r²SCAN+rVV10 gives rhombohedral In₃AlO₆ (No. 148) a volume of the conventional unit cell (hexagonal axes) of 703.8 Å³, a number of formula units Z of 6 and a volume per atom of 11.73 Å³.
r²SCAN+rVV10 gives NaNbV2O8 (Pnma) a volume of the conventional unit cell (48 atoms) of 696.0 Å³.
PBEsol gives α-Mg3Bi2 (P-3m1) a volume of the conventional unit cell of 137.7 Å³ and a number of atoms in the cell of 5.
PBEsol gives Ba3Ca3Bi2SbH3 (R32) a volume of the conventional unit cell (hexagonal axes) of 1005 Å³ and a number of formula units Z of 3.
r²SCAN gives tetragonal ordered BaS₀.₅Te₀.₅ (No. 123) a volume of the conventional unit cell of 155.7 Å³, a number of atoms in the cell of 4 and a volume per atom of 38.94 Å³.
r²SCAN gives orthorhombic ErPtZn (No. 62) a volume of the conventional unit cell (Z = 4) of 226.2 Å³ and a volume per atom of 18.85 Å³.
MACE-MPA-0 (machine-learned potential) predicts that rhombohedral MnFe₃N (No. 166) has a volume of the conventional unit cell (hexagonal axes) of 160.8 Å³, a number of atoms in the cell of 15 and a volume per atom of 10.72 Å³.
PBEsol gives rhombohedral CdZn₃STe₃ (No. 160) a volume of the conventional unit cell (hexagonal axes) of 647.4 Å³ and a number of formula units Z of 3.